Simulation summary

Q: What does r2SCAN give for MgBeO2 (Pmc21)?
A: The unit cell volume (8 atoms) is 73.06 Å³.